Computed values

According to r2SCAN, tetragonal Pb₈Pd₈CoZr₈Li (P-42m, no. 111) has a shear modulus of 48 GPa and an E-modulus of 128 GPa.